Simulation summary

DFT-r2SCAN run on tetragonal Ir4TaMg3 in #123 finished: shear elastic modulus = 105 GPa, Young's modulus = 267 GPa
HSE06+D3 run on rhombohedral Bi2Mg2Ba in #166 finished: calculated min. direct gap = 0.67 eV, calculated fundamental gap including spin–orbit effects = 0.00 eV, mass density = 6.11 g/cm³, energy above the convex hull of competing phases = 116 meV/atom; vs experimental value: Bi2Mg2Ba (Al2CaSi2 type, P-3m1): density 5.95 g/cm³ (X-ray density)
HSE12 run on trigonal Ga3InP4 in #156 finished: calculated band gap Eg = 2.0 eV
DFT (LDA) run on monoclinic Y4SiPTe2 in #10, indium on the silicon site, 1 out of 4 finished: average DOS within approximately ±0.4 eV of the Fermi level = 0.322 states/eV per atom